YMgIn (P63/mmc) by r²SCAN → modulus of rigidity 44.1 GPa, Young's modulus (Y) 105 GPa, Poisson ratio (ν) 0.19, density 5.02 g/cm³, bulk modulus 56.9 GPa, universal elastic anisotropy (A$_U$) 0.21
TlPbI$_3$ (No. 63), conduction electrons by r2SCAN+SOC → maximum power factor per unit relaxation time (PF/τ) for Seebeck magnitudes ≥ 100 μV/K at 300 K 2.4 ×10¹⁰ W/(m K² s), maximum power factor per unit relaxation time (PF/τ) for Seebeck magnitudes ≥ 100 μV/K at 600 K 6.5 ×10¹⁰ W/(m K² s), maximum power factor per unit relaxation time (PF/τ) for Seebeck magnitudes ≥ 100 μV/K at 900 K 18 ×10¹⁰ W/(m K² s)